HSE06@PBE gives antifluorite K2Se (Fm-3m) a theoretical Eg^dir of 3.160 eV.
DFT (PBE) predicts that RbBr (Fm-3m) (on the lattice of KBr) has a theoretical Eg^dir of 4.532 eV. Experimentally, unstrained RbBr (rocksalt, Fm-3m) has a band gap of 7.4 eV.
DFT (PBE) predicts that wurtzite ZnS (P63mc) has a theoretical Eg^dir of 2.295 eV. When it is measured, the band gap is 3.91 eV (2H, 2 K, gap at Gamma).
HSE06 hybrid DFT predicts that 3C-silicon carbide (F4̄3m, #216) has a theoretical Eg^dir of 5.770 eV. In experiments on it, the smallest direct gap is 5.8 eV (3C, X5v-X1c critical point transition, assigned with band calculation, reflectivity).